Computed values

Compound & Symmetry & Case & Theory & Remark & Result \\
\hline
PrHo3S6 & No. 11 & N-on-S substitution (NS), 2e (0.39, 0.25, 0.56) & r2SCAN with HSE06 band edges & further charges may be stable; 4f levels left out & transition level above valence band (0/-1) 0.21 eV; transition level below conduction band (0/-1) 1.58 eV \\
Zr6MoCl12 & No. 148 & - & r²SCAN & - & magnetic moment 0.00 μB/atom \\
CaYPd4In2 & P-6m2 & - & GGA-PBEsol & - & lowest optical phonon at the zone centre (negative if imaginary) 57.92 cm⁻¹; resistivity from phonons at 300 K (in the basal plane) 10.90 μΩ cm; resistivity from phonons at 300 K (along c) 24.50 μΩ cm; electron-phonon coupling constant λ 0.297; electrons' mean free path at 300 K 9.602 nm \\
SmSF & P4/nmm & - & HSE06 & - & electronic permittivity 5.14; refractive index 2.27; birefringence 0.270; reflectance below the gap 0.150; electronic polarisability 7.15 Å³ per formula unit \\
Ca2SnBi5 & No. 65 & - & r2SCAN+rVV10 & - & volume 29.6 Å³/atom \\
In0.5Ga0.5Sb/GaSb on GaSb(001) & - & - & HSE06+SOC & - & electron barrier from the first layer into the second 0.104 eV; hole barrier from the first layer into the second 0.158 eV; calculated first layer's gap 0.328 eV; calculated second layer's gap 0.589 eV \\
TlCd(NO2)3 & No. 146 & - & the study of doping limits (r2SCAN+rVV10, against HSE06's band edges) & - & n-type doping limit below the conduction-band bottom 1.50 eV; p-type doping limit above the valence-band top 0.87 eV \\
RbPbBr3 & Cmcm & - & HSE06 & - & calculated least direct gap 3.64 eV \\
Rh3Co13 & No. 35 & biaxial ε∥ = +1%, (010) plane & GGA-PBEsol & - & lattice constant a 5.111 Å; lattice constant b 8.002 Å; lattice constant c 8.760 Å; density 9.964 g/cm³; mean distance to the nearest neighbour 2.462 Å; shortest distance from Rh to its first shell of neighbours 2.478 Å \\
RuV2O5 & No. 14 & - & HSE06 & - & magnetic moment 0.25 μB/atom \\
Ba2TiS4 & No. 11 & Ti vacancy defect (VTi), in the growth limit that most favours this defect & r2SCAN+rVV10 with HSE06 band edges & - & formation energy with Fermi level in mid gap 1.53 eV \\
Rb2NaPuBr5 & No. 36 & - & r2SCAN+U & - & sizes of spin moments (with spin-orbit coupling, Pu) 5.42 μB; net spin moment (with spin-orbit coupling) 5.86 μB per formula unit \\